Computed values

r2SCAN + spin-orbit coupling run on Ni2RhSe4 (Imma) finished: Rh orbital magnetic moment (spin quantization axis along c) = 0.003 Bohr magnetons, mL(Rh) with spins along the a direction = 0.005 Bohr magnetons
r2SCAN + spin-orbit coupling run on Fe3Ni2 (Pmna) finished: mL(Ni) with spins along the a direction = 0.048 Bohr magnetons, m_orb(Ni) for M ∥ b = 0.051 Bohr magnetons
r2SCAN + spin-orbit coupling run on ScTiCo4 (F-43m) finished: mL(Sc) with spins along the a direction = -0.012 Bohr magnetons, mL(Ti) with spins along the a direction = -0.027 Bohr magnetons, mL(Co) with spins along the a direction = 0.069 Bohr magnetons
r2SCAN + spin-orbit coupling run on YCr(PO4)2 (P-3m1) finished: mL(Cr) with spins along the a direction = -0.028 Bohr magnetons, orbital moment per Cr atom for M ∥ [0.50 1 −0.01] = -0.028 Bohr magnetons
r2SCAN + spin-orbit coupling run on CuMgCr4Se8 (F-43m, cubic) finished: mL(Cu) with spins along the a direction = 0.007 Bohr magnetons, mL(Cr) with spins along the a direction = -0.008 Bohr magnetons